{"compound": "Ag₂CO₃", "space_group": "#11", "system": "Ga-for-Ag substitution (GaAg), 1 in 12", "method": "MS-B86bl", "remark": "doubtful: it includes the strain energy of another functional's geometry", "substitution energy [eV]": -1.36}